Calculated properties

- Cu2GaAlS4 (I-4): r²SCAN modulus of rigidity 39 GPa, Young's modulus E 101 GPa
- Re (Fm-3m): r²SCAN modulus of rigidity 197 GPa, Young's modulus E 505 GPa; vs observed: Re (hcp, P63/mmc): shear modulus = 179 GPa (298 K), Young's modulus = 462 GPa
- MoRh2 (Pnma): r²SCAN modulus of rigidity 142 GPa, Young's modulus E 366 GPa
- NbB2 (I41/amd): r²SCAN modulus of rigidity 212 GPa, Young's modulus E 514 GPa; vs observed: NbB2 (ε, AlB2 type, P6/mmm): Young's modulus = 637 GPa
- Fe2AuGaTe4 (I-42m): r2SCAN+rVV10 modulus of rigidity 17 GPa, Young's modulus E 45 GPa
- Mg7Al3 (C2/m): r²SCAN modulus of rigidity 29.7 GPa, Young's modulus E 74.4 GPa, lateral contraction ratio ν 0.25, calculated density 2.06 g cm⁻³, bulk modulus (K) 50.4 GPa, universal anisotropy factor A_U 0.08
- Mn13Pd7Ga (Imm2): r²SCAN modulus of rigidity 51 GPa, Young's modulus E 134 GPa
- PdCuAg (I4mm): r²SCAN modulus of rigidity 39.6 GPa, Young's modulus E 109 GPa, lateral contraction ratio ν 0.37, calculated density 10.6 g cm⁻³, bulk modulus (K) 144 GPa, universal anisotropy factor A_U 5.5